We ran r2SCAN, on the structure from HSE06, of the electrons alone, at long wavelengths on scheelite-type strontium molybdate [I4_1/a] and found that its refractive index in r2SCAN is 1.840 and its birefringence in r2SCAN is 0.001. When it is measured, the refractive index is 1.91 (at 589 nm).